Computed values

Compound	Symmetry	System	Theory	Remark	Resistivity at 300 K [μΩ cm]
Pt2Te3	R-3m	-	PBEsol + spin-orbit coupling	-	22.0
hexagonal ThNiIn	P-62m	-	PBEsol + spin-orbit coupling	-	59.0
monoclinic LaY2Ni4Al2	C2/m	-	r²SCAN	-	48.0
ZrGaSe	P4/nmm	-	GGA-PBEsol	-	28.0
ZrIn2Si	I4/mmm	-	GGA-PBEsol	-	27.4
ScRu2Ga	Fm-3m	on the lattice of ScCu2Ga	r²SCAN	-	30.1
NbO-type WN	-	-	GGA-PBEsol	-	16.3
orthorhombic Si5C	Imm2	pressure: 3 GPa	GGA-PBEsol	doubtful	61.1